Calculated properties

r²SCAN+rVV10 predicts that monoclinic GaAl2Sb3 (space group Cc) has a volume of the unit cell of 694.6 Å³, a number of formula units Z of 4 and a volume per atom of 28.94 Å³.
r²SCAN gives hexagonal Y4MgP3 (space group P6_3/mmc) a volume of the unit cell (Z = 2) of 409.9 Å³.
GFN1-xTB (tight binding) gives trigonal AuCu5I6 (space group P3m1) a volume of the unit cell of 367.5 Å³ and a number of formula units Z of 1.
HSE gives Au2GaBS4 (space group I-4) a volume of the unit cell (Z = 2) of 296.2 Å³.